Simulation summary

r²SCAN+U+rVV10 predicts that FeSnF₆·6H₂O (R3̄, rhombohedral) has an average Bader volume per Fe atom of 9.6 Å3, an average Bader volume per Sn atom of 9.3 Å3, an average Bader volume per O atom of 19.2 Å3, an average Bader volume per H atom of 1.8 Å3 and an average Bader volume per F atom of 16.9 Å3. r2SCAN gives Zr₃AlB₄ (Pmmm, orthorhombic) a reflectance at a wavelength of 450 nm of 49 %, a reflectance at a wavelength of 550 nm of 49 %, a reflectance at a wavelength of 633 nm of 49 % and a reflectance at a wavelength of 650 nm of 49 %. r2SCAN predicts that CsTiTe₂ (R3̄m, rhombohedral) has a ΔE_f of -1.01 eV atom⁻¹. r2SCAN predicts that SrAgCrSe₃ (P2₁/m, monoclinic) has a formation energy relative to the convex hull of 78 meV/atom, an atomization energy per atom of 3.72 eV atom⁻¹ and a theoretical density of 5.90 g/cm^3. r²SCAN+rVV10 gives a MoSe₂ (0001) [P6₃/mmc]/BiO₂ (100) [C2/c] junction an ideal work of separation of 0.253 J/m^2, a d_min (film–substrate) of 3.41 Å and an interfacial dipole energy of 0.0337 eV. r²SCAN+U gives a (102)-oriented surface of Cu₂Al₂O₅ (Pna2₁, orthorhombic) (remark: may be polar) a surface formation energy of 1.44 J/m^2. r2SCAN predicts that Ca₄AgGa (C2/c, monoclinic) has an average Bader volume per Ca atom of 20.0 Å3, an average Bader volume per Ag atom of 49.5 Å3 and an average Bader volume per Ga atom of 61.6 Å3. PET-OMat-S (machine-learned potential) gives Al3InN2PAs (Cm) an average volume per atom of 16.8 Å3/atom.